DFT results

Formula & Space group & Theory & Remark & Result \\
\hline
ZrTi7Au2Ag2 & I4mm & EAM (force field) & doubtful: it relaxed to a cell whose proportions differ from the given one's by over 8% & unit cell volume 442.1 Å³; number of formula units Z 2 \\
tetragonal BaAuPb$_3$ & I4mm & MS0 & - & unit cell volume (Z = 2) 310.2 Å³ \\
Ag2Ga2SeS3 & C2 & r²SCAN & - & unit cell volume 356.6 Å³; number of atoms in the cell 16 \\
orthorhombic Rb$_2$AlBS$_4$ & Fddd & r²SCAN+rVV10 & - & unit cell volume (64 atoms) 1642 Å³ \\
Mo2(PO4)3 & P-1 & r²SCAN+U & - & unit cell volume 471.2 Å³; number of atoms in the cell 34 \\
tetragonal GaAlP$_2$ & P-4m2 & GFN1-xTB (tight binding) & - & unit cell volume 87.69 Å³; number of formula units Z 1 \\
rhombohedral MgGa$_2$SiN$_4$ & R-3 & r²SCAN & - & unit cell volume (hexagonal axes, Z = 18) 2349 Å³ \\
orthorhombic Tl$_3$AsS$_4$ & Pnma & optB88-vdW & - & unit cell volume 903.0 Å³; number of formula units Z 4; volume per atom 28.22 Å³ \\
monoclinic Sc$_{20}$Si$_{12}$C & P2/m & r²SCAN & - & unit cell volume (Z = 1) 631.3 Å³ \\
Th2AlAu3 & P-6m2 & MACE-MPA-0 (machine-learned potential) & - & unit cell volume (6 atoms) 138.4 Å³ \\
scheelite-type SrMoO$_4$ & - & GGA-PBEsol & - & unit cell volume 345.9 Å³; number of atoms in the cell 24 \\
Fe5Si3 & P63/mcm & PET-OMat-S (machine-learned potential) & - & unit cell volume (16 atoms) 181.1 Å³ \\
tetragonal Ba$_2$MgF$_6$ & I4/mmm & r²SCAN & - & unit cell volume (18 atoms) 266.6 Å³ \\
rhombohedral Sc$_2$NiS & R-3m & r²SCAN & - & unit cell volume (hexagonal axes) 212.0 Å³; number of atoms in the cell 12 \\
orthorhombic YIn$_2$GaN$_4$ & Pmm2 & GGA-PBEsol & - & unit cell volume 118.9 Å³; number of atoms in the cell 8 \\
LiAgB2O4 & P1 & r²SCAN+rVV10 & - & unit cell volume (16 atoms) 162.1 Å³; volume per atom 10.13 Å³ \\
rhombohedral Ru$_3$IrTe$_6$Se$_2$ & R-3 & r²SCAN & - & unit cell volume (hexagonal axes, Z = 3) 767.5 Å³; volume per atom 21.32 Å³ \\
tetragonal Na$_4$NiOF$_4$ & P4/nmm & r²SCAN+U & - & unit cell volume 225.4 Å³; number of atoms in the cell 20; volume per atom 11.27 Å³ \\
Cs2Zn3TeS3 & C2 & HSEsol & - & unit cell volume (36 atoms) 989.6 Å³ \\
orthorhombic PbSn$_2$ZnS$_4$ & Pmm2 & r²SCAN & - & unit cell volume 192.5 Å³; number of formula units Z 1; volume per atom 24.06 Å³ \\
monoclinic KTlIn$_2$Cl$_4$ & P2/m & vdW-DF2 & - & unit cell volume (8 atoms) 282.2 Å³; volume per atom 35.28 Å³ \\
cubic NaAg$_3$I$_4$ & P-43m & PET-OMat-S (machine-learned potential) & - & unit cell volume 307.7 Å³; number of atoms in the cell 8 \\
orthorhombic HfTiB$_4$ & Pmmm & PET-OMAD-S (machine-learned potential) & - & unit cell volume (6 atoms) 54.68 Å³; volume per atom 9.114 Å³ \\
Cd1 Pb1 S6 Zr2 & No. 25 & r²SCAN & - & unit cell volume 267.2 Å³; number of formula units Z 1; volume per atom 26.72 Å³ \\